Computed values

crystal & symmetry & system & theory & remark & result \\
\hline
Hf$_2$ZrPd$_2$ & P4/mbm & - & r²SCAN & - & Zr quadrupolar coupling magnitude 29.5 MHz; maximum zirconium nuclear quadrupole resonance (NQR) frequency 8.84 MHz; V$_{zz}$(Pd) 13.1 ×10²¹ V/m²; electric field gradient asymmetry η at the palladium nucleus 0.10; Pd quadrupolar coupling magnitude 209 MHz; maximum palladium nuclear quadrupole resonance (NQR) frequency 62.6 MHz \\
LaNi$_2$Zn$_5$ & Immm & - & r²SCAN & - & colour parameter L* 82; a* (CIELAB colour) 4; b* value 3; C*$_{ab}$ 5 \\
CuBe$_3$ & P6$_3$/mmc & - & r²SCAN & - & volume 8.8 Å³ per atom \\
C$_{26}$H$_{36}$N$_2$O$_{12}$Zn$_3$ & P-1 & - & r²SCAN+rVV10 & - & volume 9.1 Å³ per atom \\
Ba4Pt2Au & I-42d & - & r²SCAN & - & 400–700 nm absorption cross section per volume of a sphere in water in the small-particle limit 25 μm²/μm³; 700–1350 nm absorption cross section per volume of a sphere in water in the small-particle limit 7.5 μm²/μm³ \\
substitutional Pt on the Co site at the CoSi$_2$(001)/Si(001) interface (7-fold model) & - & at a coverage of 0.84 × 10¹⁴ atoms cm⁻² & r²SCAN & the contact is strongly strained; an idealized interface; this method failed its lab check & ΔE$_{seg}$ (CoSi$_2$ bulk → interface) -0.39 eV \\
B1 RbH & - & - & PBEsol & - & shear modulus (VRH average) 9.12 GPa; polycrystalline Young's modulus (Hill) 21.98 GPa; C11 28.17 GPa; C12 4.57 GPa; C44 7.67 GPa; highest Gamma-point phonon wavenumber of the calculated cell 577.3 cm-1 \\
CuSiTe & P-3m1 & - & r²SCAN+rVV10 & - & net magnetization 0.00 μB/atom \\
TaCo$_4$Al$_3$ & I4/mmm & - & r²SCAN & - & V$_{zz}$(Ta) -1.23 ×10²¹ V/m²; electric field gradient asymmetry η at the tantalum nucleus 0.00; Ta quadrupolar coupling magnitude 94.1 MHz; maximum tantalum nuclear quadrupole resonance (NQR) frequency 20.2 MHz; V$_{zz}$(Co) 1.79 ×10²¹ V/m²; electric field gradient asymmetry η at the cobalt nucleus 0.28 \\
Zr$_6$SiAs$_2$ & P-62m & - & r²SCAN & - & 400–700 nm absorption cross section per volume of a sphere in water in the small-particle limit 17 μm²/μm³; 700–1350 nm absorption cross section per volume of a sphere in water in the small-particle limit 3.1 μm²/μm³ \\
C$_3$H$_8$NNaO$_6$S & P2$_1$/c & - & HSE06 & - & calculated bandgap energy 7.01 eV \\
S solute in Ag at 650 K & - & - & r²SCAN & - & free energy of grain boundary segregation -0.484 eV; segregation energy at the most favourable site -0.754 eV; solute relaxation volume 1.37 Å^3 \\
SrPd4Bi12 & Im-3 & - & r²SCAN+rVV10 & - & calculated band-gap energy (incl. SOC) 0.00 eV \\
Pd$_4$AuSe$_8$ & F-43m & - & r²SCAN & - & V$_{zz}$(Au) 0.00 ×10²¹ V/m² \\
Fm-3m BaF2(111) on monolayer ZrS2 & - & - & r²SCAN+rVV10 & this method missed its lab check & out-of-plane optical permittivity ε$_∞$,⊥ of the film 2.30 \\
interface of CdTe$_{0.1875}$S$_{0.8125}$ with AlSb$_{0.375}$As$_{0.625}$ grown on InP(110) & - & - & HSE06 + spin-orbit coupling & this method failed a lab check: barrier for electrons & conduction band offset ΔE$_c$ (positive if lower in CdTe0.1875S0.8125) 0.943 eV \\
TaN-terminated ε-TaN-type TaN(0001) covered by Mo(110) & - & - & r²SCAN+rVV10 & - & work of separation 3.88 J/m²; work of adhesion (capped at twice the metal surface energy) 3.88 J/m²; wetting angle 81.3 degrees; interface distance d$_{int}$ 1.91 Å \\
CoRuAs6 & C2/m & - & r²SCAN & - & N_3d(E$_F$) of Co in states/(eV·Co atom) 0.43; N_4d(E$_F$) of Ru in states/(eV·Ru atom) 1.09; N_4s(E$_F$) of As in states/(eV·As atom) 0.007; N_4p(E$_F$) of As in states/(eV·As atom) 0.29 \\
CaLaRu$_2$Si$_2$ & P4mm & - & r²SCAN & - & ε$_2$^inter(0.5 eV) 11; ε$_2$^inter(0.75 eV) 20; ε$_2$^inter(1 eV) 15; ε$_2$^inter(1.25 eV) 23; ε$_2$^inter(1.5 eV) 18; ε$_2$^inter(2 eV) 22 \\
Sc$_3$InBN$_5$ & Imm2 & - & r²SCAN & - & formation energy from the elements -0.90 eV per atom \\
Sr$_2$InNpO$_6$ & P2$_1$/c & - & r²SCAN+U & - & largest sphere-integrated spin magnetisation 1.83 μ_B; E(best non-AM order) − E(best AM order) -1.3 meV per magnetic atom \\
Ca$_4$Al$_6$WO$_{16}$ & I-43m & - & rVV10 & - & C33 106 GPa; C44 50.9 GPa; C66 50.9 GPa \\
ScAu$_4$ & C2/m & neutral Au vacancy, Sc-rich limit, 30-atom supercell & r²SCAN & - & formation energy E$_f$ 0.31 eV \\
K$_2$LiGaF$_6$ & Fm-3m & under 7.5 GPa pressure & r²SCAN & - & volume 11.2 Å³ per atom \\